Simulation summary

When Sc5AsTe4 (Immm) is calculated with r2SCAN+SOC, the unit cell volume is 490.1 Å³ and the number of atoms in the cell is 20.

When Ga3Ir2Y (Cmmm) is calculated with r²SCAN, the unit cell volume (Z = 2) is 205.0 Å³.

When In2STe (Ima2) is calculated with r2SCAN-L, the unit cell volume is 478.1 Å³ and the number of formula units Z is 4.

We ran LDA on B4 magnesium selenide and found that its cell volume (4 atoms) is 103.7 Å³.

We ran AM05 on ordered In0.4Ga0.6P0.6As0.4 (R3m) and found that its volume of the conventional unit cell (hexagonal axes, 30 atoms) is 699.0 Å³.

We ran PBEsol on InGa2As2Sb (Cm) and found that its unit-cell volume is 315.8 Å³, its number of atoms in the cell is 12 and its volume per atom is 26.32 Å³.

We ran PET-OMat-S (machine-learned potential) on Ge2NiRu (P2_1/m) and found that its cell volume (Z = 2) is 112.4 Å³.

When Zr4PtAg (P4/mmm) is calculated with r²SCAN, the volume of the conventional unit cell is 124.1 Å³, the number of formula units Z is 1 and the volume per atom is 20.68 Å³.

When ordered CdSe0.5S0.5 (Pmn2_1) is calculated with MACE-MPA-0 (machine-learned potential), the unit cell volume (8 atoms) is 225.5 Å³.

When SrV2O6 (strontium metavanadate) (C2/m) is calculated with r²SCAN, the cell volume (Z = 2) is 235.5 Å³.

We ran r²SCAN on BaSrSbBr (R3m) and found that its unit cell volume (hexagonal axes, Z = 3) is 478.9 Å³.

We ran PBEsol on AlGaP4Sc2 (P3m1) and found that its cell volume V is 550.0 Å³ and its number of formula units Z is 3.

When Tl3ErV2O8 (P-3m1) is calculated with PET-OMat-S (machine-learned potential), the volume of the conventional unit cell is 248.3 Å³ and the number of atoms in the cell is 14.

When C19H13CoNO5 (C2/c) is calculated with r2SCAN+rVV10, the conventional cell volume (156 atoms) is 1459 Å³.

When Cs3F5Ge (Pm) is calculated with r²SCAN, the unit cell volume is 219.2 Å³ and the number of atoms in the cell is 9.

When B6Co21Sn2 (Fm-3m) is calculated with r²SCAN, the conventional cell volume is 1162 Å³ and the number of formula units Z is 4.